- Pt4RuTa in F-43m: AM05 (remark: doubtful: it includes the strain energy of another functional's geometry) enthalpy of formation 0.01 eV atom⁻¹
- Au8TaSc in P4/m: HSE06 (remark: doubtful: it includes the strain energy of another functional's geometry) enthalpy of formation -0.30 eV atom⁻¹
- Pt4Ca2LiGe3 in P-4m2: r2SCAN enthalpy of formation -0.87 eV atom⁻¹
- MgBaS2 in Pmmn: r2SCAN+rVV10 enthalpy of formation -2.06 eV atom⁻¹
- NbCoSr3O7 in Cm: r2SCAN+U enthalpy of formation -2.81 eV atom⁻¹
- ordered ZrS1.5Te0.5 in Pmn2_1: LDA (remark: doubtful: it includes the strain energy of another functional's geometry) enthalpy of formation -1.45 eV atom⁻¹
- Ga4Cu6Ca in P-6m2: r2SCAN enthalpy of formation -0.18 eV atom⁻¹
- Ca2Au2CoNiP4 in C222: rVV10 (remark: doubtful: it includes the strain energy of another functional's geometry) enthalpy of formation -0.44 eV atom⁻¹
- WZr2Si2 in P4/mbm: r2SCAN enthalpy of formation -0.77 eV atom⁻¹
- Mo2WS4Se2 in P3m1: r2SCAN+D3(BJ) enthalpy of formation -0.89 eV atom⁻¹
- SrNa2P4O12 in P4/nbm: r2SCAN enthalpy of formation -2.57 eV atom⁻¹
- Al6(C3H8N6)F20·2H2O in Fmm2: r2SCAN+rVV10 enthalpy of formation -2.27 eV atom⁻¹